1. Ga₁₀PdY₂ in I4/mmm: r2SCAN Y-site Vzz 2.20 ×10²¹ V/m², asymmetry parameter of the electric field gradient at Y 0.00, Pd-site Vzz 1.93 ×10²¹ V/m², asymmetry parameter of the electric field gradient at Pd 0.00, Pd quadrupolar coupling constant CQ (absolute value) 30.8 MHz, highest zero-field quadrupole resonance frequency of the Pd nuclei 9.24 MHz
2. Cu₃Si (tricopper silicide) in P6₃/mmc: r2SCAN Cu-site Vzz -1.18 ×10²¹ V/m², asymmetry parameter of the electric field gradient at Cu 0.12, Cu quadrupolar coupling constant CQ (absolute value) 6.28 MHz, highest zero-field quadrupole resonance frequency of the Cu nuclei 3.15 MHz, Si-site Vzz -0.15 ×10²¹ V/m², asymmetry parameter of the electric field gradient at Si 0.00